DFT results

Task: estimate the r2SCAN meta-GGA result for monoclinic ZnRb₂SiTe₄ (space group C2, #5).
Answer: unit-cell volume (16 atoms) 614.6 Å³ and volume per atom 38.41 Å³

Q: What does rVV10 give for trigonal TaW₃S₆Se₂ (space group P3m1, #156)?
A: The unit-cell volume (12 atoms) is 235.5 Å³ and the volume per atom is 19.62 Å³.

Q: What does DFT (PBE) give for tetragonal CuSnPF (space group P4/mmm, #123)?
A: The unit-cell volume (4 atoms) is 71.48 Å³.

Q: What does DFT (PBEsol) give for tetragonal Pb₄GeTe₅ (space group I4, #79)?
A: The unit-cell volume (20 atoms) is 642.1 Å³.